With r2SCAN0, we obtain for Mg2Zn2S3Te [P3m1] a volume of the conventional unit cell (8 atoms) of 186.2 Å³. With PET-OMAD-S (machine-learned potential), we obtain for calcium gallate (CaGa2O4) [#227] a cell volume of 657.6 Å³ and a number of formula units Z of 8. Calculations on RaSrBr4 [R-3m] with DFT-r2SCAN yield a cell volume V (hexagonal axes, 18 atoms) of 674.8 Å³. Calculations on Gd5C2Cl9 [#14] with DFT-r2SCAN yield a cell volume V (Z = 4) of 1703 Å³. Calculations on YZn4Ge2 [#164] with DFT-r2SCAN yield a cell volume V of 136.2 Å³ and a number of formula units Z of 1. With DFT-r2SCAN, we obtain for CaPdIn [#189] a conventional cell volume (9 atoms) of 202.6 Å³. Calculations on MoAl12 [Im-3] with DFT-r2SCAN yield a volume of the conventional unit cell (Z = 2) of 428.0 Å³. With DFT-PBEsol, we obtain for Cd2Zn3Te5 [R3m] a conventional cell volume (hexagonal axes) of 910.6 Å³ and a number of formula units Z of 3. With DFT-r2SCAN, we obtain for Sc2CuS [#166] a unit cell volume (hexagonal axes) of 219.4 Å³ and a number of formula units Z of 3. With MACE-MPA-0+D3(BJ) (machine-learned potential), we obtain for Cs2Pb2BrCl5 [#139] a unit cell volume of 751.4 Å³, a number of atoms in the cell of 20 and a volume per atom of 37.57 Å³. Calculations on Zn2Ge2P3As [#5] with DFT-PBEsol yield a volume of the unit cell of 326.4 Å³ and a number of formula units Z of 2. Calculations on Ni3Al4 [#12] with EAM (force field) yield a cell volume of 194.6 Å³ and a number of formula units Z of 2. With PBE+U, we obtain for KBaVO3 [#64] a unit cell volume (48 atoms) of 908.6 Å³. With DFT-PBE, we obtain for Ti3ZrNb2N6 [#156] a conventional cell volume of 125.0 Å³ and a number of atoms in the cell of 12. Calculations on Lu2GaYO6 [#187] with DFT (LDA) yield a volume of the conventional unit cell (Z = 1) of 129.8 Å³. With PET-OMat-S (machine-learned potential), we obtain for VFe3O6 [R3] (remark: not the ground state) a unit cell volume (hexagonal axes) of 319.0 Å³ and a number of formula units Z of 3. Calculations on 2H-CuScO2 [P63/mmc] with rigid-ion Morse (force field) yield a unit cell volume of 101.8 Å³ and a number of formula units Z of 2. With DFT-PBEsol, we obtain for Li2Pt [#194] a unit cell volume (6 atoms) of 79.08 Å³ and a volume per atom of 13.18 Å³. With DFT-PBEsol, we obtain for AgGaSn2 [#123] a cell volume V of 86.68 Å³, a number of formula units Z of 1 and a volume per atom of 21.67 Å³. Calculations on RuIrVO6 [#102] with DFT-r2SCAN yield a unit cell volume (Z = 2) of 186.3 Å³ and a volume per atom of 10.35 Å³. Calculations on BaCu2PBr [#107] with PET-OMAD-S (machine-learned potential) yield a conventional cell volume (10 atoms) of 225.0 Å³ and a volume per atom of 22.50 Å³. Calculations on fcc magnesium with MEAM (force field) yield a cell volume (4 atoms) of 92.79 Å³. Calculations on LiNbIrTl [#216] with HSE12 yield a cell volume V of 254.4 Å³ and a number of formula units Z of 4. With DFT-PBEsol, we obtain for MnFe3Al2B4 [#8] a unit-cell volume of 180.1 Å³ and a number of atoms in the cell of 20.